First-principles data

formula; space group; system; functional; result
Pd5Sb2; C2/m; -; DFT (r2SCAN); "absorption of a small sphere in water (400 to 700 nm) 22 μm²/μm³; absorption of a small sphere in water (700 to 1350 nm) 5.9 μm²/μm³"
BaCa6Mg; R-3m; -; DFT (r2SCAN); "interband ε2 (0.5 eV) 93; interband ε2 (0.75 eV) 48; interband ε2 (1 eV) 26; interband ε2 (1.25 eV) 16; interband ε2 (1.5 eV) 10; interband ε2 (2 eV) 5.2"
Ni20Co3B6; #225; double counting: fixed, bands: r2scan, kelvin: 600; r2SCAN+DMFT at 600 K with a fixed double counting; "magnetic ions' share of the states at the poorer edge of the gap by DMFT, taken as 0 if there is no gap or a wide band sets it 0.00 %; mean lasting moment of the Co atoms by DMFT 1.35 μB"
Ag5Cu2; #139; -; DFT (r2SCAN); formation energy 0.04 eV/atom
NiMgBaF6; #163; -; r2SCAN+U; "distance to the next valence band of its spin 0.00 eV; distance to the valence top of the other spin 0.12 eV"
Ni12Mn3Cr; #123; -; DFT (r2SCAN); magnetic moment 1.26 μB/atom
Ba2Ti6O13; C2/m; -; hybrid DFT (HSE06); computed least direct gap 1.47 eV
AgYFr2I6; #225; -; r2SCAN+rVV10; "nearest neighbours (Ag–I) 2.99 Å; nearest neighbours (Y–I) 3.00 Å; nearest neighbours (Fr–I) 4.24 Å"
Ba3AlF9; Pnma; -; DFT (r2SCAN); "rms displacement at 298 K (F, a) 0.120 Å; rms displacement at 298 K (F, b) 0.151 Å; rms displacement at 298 K (F, c) 0.138 Å"
CrB-type NiB; -; -; PBEsol+DMFT; "largest lasting moment of a d shell in the paramagnet 0.028 μB; largest instantaneous moment of a d shell 1.054 μB; mass enhancement of the quasiparticles 1.164"
AgCa5Cl12; #12; -; r2SCAN+rVV10; magnetic moment 0.06 μB/atom
Pt8Zr3Sc4; #221; -; DFT (r2SCAN); "density 11.81 g/cm³; energy above competing phases 193 meV/atom; cohesive energy 6.30 eV/atom; states at Fermi level 0.63 per eV per atom"
GaHf4C2P; #187; -; DFT (r2SCAN); "unscreened plasma energy of free electrons 4.02 eV; least unscreened plasma energy over polarisations 1.53 eV; lowest plasmon 19.56 eV; sunlight absorbed by an opaque piece 50 %; daylight through a 10 nm film 32 %; width of hyperbolic range 0.00 eV"
ZrCuNS; #166; -; r2SCAN shifted to the HSE06 gap; "computed onset above band gap 1.50 eV; onset of direct absorption at 10 per μm 3.11 eV; direct absorption at 589 nm 0.00 per μm; efficiency of an ideal solar cell 0.5 μm thick by direct absorption 2.6 %"
Ag4Sr; #139; -; DFT (PBEsol); bulk modulus 66 GPa
GaAgMg2; #123; -; DFT (r2SCAN); "unscreened plasma energy of free electrons 8.24 eV; least unscreened plasma energy over polarisations 7.49 eV; lowest plasmon 11.17 eV; plasmonic quality −ε1/ε2 at 633 nm 2.6; sunlight absorbed by an opaque piece 16 %; daylight through a 10 nm film 27 %"
KGd(SO4)2·H2O; #14; -; hybrid DFT (HSE06); computed least direct gap 7.45 eV
InY2Na3O6; #12; -; r2SCAN shifted to the HSE06 gap; "onset of direct absorption at 1 per μm 4.91 eV; computed onset above band gap 0.16 eV; onset of direct absorption at 10 per μm 5.39 eV; direct absorption at 589 nm 0.00 per μm; efficiency of an ideal solar cell 0.5 μm thick by direct absorption 0.0 %"
Ir4Ni5Pt; Amm2; -; SOGGA11; "density of states within about 0.2 eV of the Fermi level 1.529 states/eV per atom; largest spin moment on one atom 0.000 μB"
Zn7Cu2Mg3; #166; -; DFT (r2SCAN); "reflectance (450 nm) 74 %; reflectance (550 nm) 72 %; reflectance (633 nm) 77 %; reflectance (650 nm) 77 %"
PbZrCaSrO6; #146; uniaxial [1-100] strain of -0.8%; GW (G0W0@PBEsol); computed band gap 3.69 eV
P42/mmc PtS (112) grown on Fd-3m Si (100), lattice match 3; -; -; r2SCAN+rVV10; "work of separation 2.33 J/m²; shortest distance across 2.19 Å; interface dipole 0.691 eV"
Al2GaCr; #139; -; BEEF-vdW; "density of states within about 0.4 eV of the Fermi level 0.365 states/eV per atom; largest spin moment on one atom 1.790 μB"
Ga2PtLaSi; #107; -; DFT (r2SCAN); "reflectance (450 nm) 52 %; reflectance (550 nm) 56 %; reflectance (633 nm) 56 %; reflectance (650 nm) 55 %"